Computed values

We ran DFT (PBEsol) on Cu₆Sb (P4/mmm, tetragonal) and found that its unit cell volume (Z = 1) is 95.83 Å³.
When Ag₂ZrF₆ (P-31m, trigonal) is calculated with r2SCAN+D3(BJ)-ATM, the cell volume V (Z = 1) is 139.7 Å³ and the volume per atom is 15.52 Å³.
We ran DFT (r2SCAN) on Nb₄GaC₂ (P6₃/mmc, hexagonal) and found that its unit-cell volume is 200.1 Å³ and its number of atoms in the cell is 14.
When spinel cadmium gallate (Fd-3m, cubic) is calculated with optB88-vdW, the unit cell volume (Z = 8) is 660.7 Å³ and the volume per atom is 11.80 Å³.
When Gd2Rh4CdPb (P4/mmm) is calculated with DFT (r2SCAN), the volume of the conventional unit cell is 148.2 Å³ and the number of atoms in the cell is 8.
We ran DFT (PBEsol) on ScYN₂ (P4/mmm, tetragonal) and found that its unit cell volume (Z = 1) is 51.32 Å³.
We ran DFT (PBEsol) on La₂Ni₂In (P4/mbm, tetragonal) and found that its volume of the conventional unit cell is 215.5 Å³ and its number of formula units Z is 2.
When Mo₂PtRh (Cmmm, orthorhombic) is calculated with DFT-LDA, the volume of the conventional unit cell (8 atoms) is 114.9 Å³.
When WSSe (P-6m2, hexagonal) is calculated with PBE+D3(BJ), the unit cell volume (6 atoms) is 111.3 Å³.
We ran AM05 on BaAuSi (P6₃/mmc, hexagonal) and found that its unit cell volume is 158.0 Å³ and its number of formula units Z is 2.
We ran DFT (r2SCAN) on Fe₅Ga₃Ge₂ (C2/m, monoclinic) and found that its unit-cell volume (20 atoms) is 262.4 Å³.
We ran DFT (r2SCAN) on Au₅Cu₄Bi (P3m1, trigonal) and found that its volume of the conventional unit cell (10 atoms) is 173.1 Å³.
When Pt₈In₂Se (P4/mmm, tetragonal) is calculated with DFT (PBE), the unit cell volume (11 atoms) is 190.4 Å³ and the volume per atom is 17.31 Å³.
When HfRuGe (P-62m, hexagonal) is calculated with DFT (r2SCAN), the cell volume (9 atoms) is 145.4 Å³.
When elemental silver (Fm-3m, cubic) is calculated with DFT (r2SCAN), the conventional cell volume is 69.20 Å³, the number of atoms in the cell is 4 and the volume per atom is 17.30 Å³.
When SrCaAgZn (Amm2, orthorhombic) is calculated with DFT (r2SCAN), the unit cell volume (Z = 2) is 233.0 Å³ and the volume per atom is 29.12 Å³.
When Mg₂Cu (Fddd, orthorhombic) is calculated with LAK, the unit-cell volume is 868.3 Å³ and the number of formula units Z is 16.
When Tl₃LaO₆ (P2₁/m, monoclinic) is calculated with DFT (r2SCAN), the volume of the unit cell (20 atoms) is 287.6 Å³.
We ran r2SCAN+SOC on HfZrLiAg (P4mm, tetragonal) and found that its unit-cell volume (4 atoms) is 79.37 Å³.
We ran r2SCAN+U on GaTi₃O₆ (C2, monoclinic) and found that its unit cell volume (40 atoms) is 421.6 Å³.
We ran r2SCAN+rVV10 on yellow-phase CsSnI3 (Pnma) and found that its unit-cell volume is 866.8 Å³, its number of formula units Z is 4 and its volume per atom is 43.34 Å³.
We ran r2SCAN+D4 on GaGeH₃CO₃ (P-31c, trigonal) and found that its unit-cell volume is 424.8 Å³ and its number of atoms in the cell is 36.
When NaCdAs (Pnma, orthorhombic) is calculated with DFT (PBEsol), the volume of the unit cell is 267.5 Å³ and the number of formula units Z is 4.
When PrTm3S6 (P21/m) is calculated with DFT (r2SCAN), the cell volume is 460.8 Å³ and the number of formula units Z is 2.